Calculated properties

crystal & functional & work of separation [J/m²] & shortest distance across [Å] & interface dipole [eV] \\
\hline
Cu2CdGeTe4 (103) deposited on Cu2MgSiS4 (010) & r2SCAN+rVV10 & 0.28 & 2.27 & 0.14 \\
ZnSe (110) deposited on MoO3 (100) & r2SCAN+rVV10 & 0.299 & 2.14 & -0.791 \\